Cs2SnCl3Br (I4mm) by DFT-PBEsol → conventional cell volume 527.6 Å³, number of atoms in the cell 14
Cu2AlCrO4 (P-3m1) by r2SCAN+U → volume of the unit cell (8 atoms) 83.28 Å³
EuTa2S6 (P2_1/c) by DFT (r2SCAN) → cell volume 829.8 Å³, number of formula units Z 4
Ge2SiN4 (Pm) by PET-OMAD-S (machine-learned potential) → unit cell volume 163.9 Å³, number of formula units Z 2
FeCo3B2 (Fmm2) by DFT-PBE → unit cell volume 211.6 Å³, number of formula units Z 4, volume per atom 8.819 Å³
CdCuSeSO8 (Cm) by DFT-PBE → volume of the conventional unit cell 320.5 Å³, number of atoms in the cell 24
Cs2SnGeBr6 (P4/m) by WC → volume of the unit cell 357.6 Å³, number of formula units Z 1
Na2YScSe4 (P2/m) by optPBE-vdW → cell volume 197.7 Å³, number of formula units Z 1
Mg2ZnSTe2 (Imm2) by DFT (r2SCAN) → unit-cell volume 338.6 Å³, number of formula units Z 2
TiPt5P (P4/mmm) by DFT (LDA) → unit cell volume (7 atoms) 103.5 Å³
ScLiZnAl (F-43m) by DFT-PBEsol → cell volume (Z = 4) 251.7 Å³
β-Li3PO4 (Pmn21) by BLYP → cell volume V 164.6 Å³, number of atoms in the cell 16
LiAsBr4 (R-3m) by vdW-DF-C09 → volume of the unit cell (hexagonal axes) 435.9 Å³, number of formula units Z 3
Sn3MgSSe3 (R3m) by PET-OMat-S (machine-learned potential) → volume of the conventional unit cell (hexagonal axes, Z = 3) 614.4 Å³
SnGe (I-4m2) by LAK → cell volume V 98.78 Å³, number of atoms in the cell 4
AsSCl (P6_3mc) by r2SCAN+D3(BJ) → cell volume 133.9 Å³, number of formula units Z 2